| Formula | Space group | Theory | Unit cell volume [Å³] | Number of formula units Z |
|---|---|---|---|---|
| Hg₃ZnSe₂Te₂ | P3m1, trigonal | Stillinger-Weber (force field) | 236.0 | 1 |